Simulation summary

ordered Mg₀.₂Cd₀.₈Te (#119) by HSE06 with spin–orbit coupling -> σ/τ (undoped, 900 K) 0.00025 ×10¹⁸ per Ω m s
CuSc₅S₈ (#216) by r2SCAN with spin–orbit coupling (remark: The undoped crystal's own electrons and holes change the coefficient by 10 μV/K or more up to 10¹⁸ per cm³ at 900 K, and the second set's often at heavier doping and lower temperature too. Those values hang on the gap, and on giving electrons and holes the same relaxation time. r2SCAN usually makes a gap too narrow. HSE06 gives these bands a gap of 2.09 eV) -> σ/τ (undoped, 600 K) 0.00013 ×10¹⁸ per Ω m s, σ/τ (undoped, 900 K) 0.012 ×10¹⁸ per Ω m s
Ag₂HgSiTeSe₃ (#8) by HSE06 with spin–orbit coupling -> σ/τ in the direction of maximum conductivity at zero doping and T = 600 K 0.0031 ×10¹⁸ per Ω m s, σ/τ in the direction of maximum conductivity at zero doping and T = 900 K 0.076 ×10¹⁸ per Ω m s, electrical conductivity divided by relaxation time (undoped, second-best conducting axis, 600 K) 0.0020 ×10¹⁸ per Ω m s, electrical conductivity divided by relaxation time (undoped, second-best conducting axis, 900 K) 0.049 ×10¹⁸ per Ω m s, σ3/τ (undoped, 600 K) 0.0018 ×10¹⁸ per Ω m s, σ3/τ (undoped, 900 K) 0.042 ×10¹⁸ per Ω m s
Mg₂Al₂Se₅ (#164) by r2SCAN with spin–orbit coupling -> σ/τ (undoped, 900 K) 0.00013 ×10¹⁸ per Ω m s
Au₂P₃ (#12) by r2SCAN with spin–orbit coupling (remark: The undoped crystal's own electrons and holes change the coefficient by 10 μV/K or more up to 10²⁰ per cm³ at 300 K, up to 10²⁰ at 600 K and up to 10²⁰ at 900 K, and the second set's often at heavier doping and lower temperature too. Those values hang on the overlap, and on giving electrons and holes the same relaxation time. r2SCAN can close a real gap. HSE06 gives these bands no gap) -> σ3/τ (undoped, 300 K) 3.7 ×10¹⁸ per Ω m s, σ3/τ (undoped, 600 K) 4.4 ×10¹⁸ per Ω m s, σ3/τ (undoped, 900 K) 5.8 ×10¹⁸ per Ω m s
BeGeP2 (I-42d) by HSE06 with spin–orbit coupling -> intrinsic electrical conductivity in the a direction divided by the relaxation time at 900 K 0.00051 ×10¹⁸ per Ω m s, c-axis electrical conductivity per relaxation time σ/τ of the undoped material at 900 K 0.00038 ×10¹⁸ per Ω m s
In2TeSe (P-6m2) by r2SCAN with spin–orbit coupling (remark: The undoped crystal's own electrons and holes change the coefficient by 10 μV/K or more up to 10¹⁸ per cm³ at 600 K and up to 10¹⁹ at 900 K, and the second set's often at heavier doping and lower temperature too. Those values, of which some even have their sign reversed, hang on the gap, and on giving electrons and holes the same relaxation time. r2SCAN usually makes a gap too narrow. HSE06 gives these bands a gap of 0.59 eV) -> σ/τ (undoped, 300 K) 0.0014 ×10¹⁸ per Ω m s, σ/τ (undoped, 600 K) 0.093 ×10¹⁸ per Ω m s, σ/τ (undoped, 900 K) 0.45 ×10¹⁸ per Ω m s
Ba2Ca3Bi4 (P21/c) by HSE06 with spin–orbit coupling -> σ/τ in the direction of maximum conductivity at zero doping and T = 300 K 0.0048 ×10¹⁸ per Ω m s, σ/τ in the direction of maximum conductivity at zero doping and T = 600 K 0.36 ×10¹⁸ per Ω m s, σ/τ in the direction of maximum conductivity at zero doping and T = 900 K 1.8 ×10¹⁸ per Ω m s, electrical conductivity divided by relaxation time (undoped, second-best conducting axis, 300 K) 0.0044 ×10¹⁸ per Ω m s, electrical conductivity divided by relaxation time (undoped, second-best conducting axis, 600 K) 0.30 ×10¹⁸ per Ω m s, electrical conductivity divided by relaxation time (undoped, second-best conducting axis, 900 K) 1.5 ×10¹⁸ per Ω m s
I-copper tungsten sulfide by r2SCAN with spin–orbit coupling -> σ/τ (undoped, 900 K) 0.00056 ×10¹⁸ per Ω m s
InTe (R3m) by r2SCAN with spin–orbit coupling (remark: The undoped crystal's own electrons and holes change the coefficient by 10 μV/K or more up to 10¹⁸ per cm³ at 900 K, and the second set's often at heavier doping and lower temperature too. Those values hang on the gap, and on giving electrons and holes the same relaxation time. r2SCAN usually makes a gap too narrow. HSE06 gives these bands a gap of 0.90 eV) -> σ/τ (undoped, 600 K) 0.0099 ×10¹⁸ per Ω m s, σ/τ (undoped, 900 K) 0.14 ×10¹⁸ per Ω m s
Na5GaGe2 (P21/m) by r2SCAN with spin–orbit coupling (remark: The undoped crystal's own electrons and holes change the coefficient by 10 μV/K or more up to 10¹⁹ per cm³ at 600 K and up to 10²⁰ at 900 K, and the second set's often at heavier doping and lower temperature too. Those values, of which some even have their sign reversed, hang on the gap, and on giving electrons and holes the same relaxation time. r2SCAN usually makes a gap too narrow. HSE06 gives these bands a gap of 0.38 eV) -> σ/τ (undoped, 300 K) 0.00070 ×10¹⁸ per Ω m s, σ/τ (undoped, 600 K) 0.11 ×10¹⁸ per Ω m s, σ/τ (undoped, 900 K) 0.72 ×10¹⁸ per Ω m s
K₄BeP₂ (#166) by r2SCAN with spin–orbit coupling -> σ/τ (undoped, 900 K) 0.00084 ×10¹⁸ per Ω m s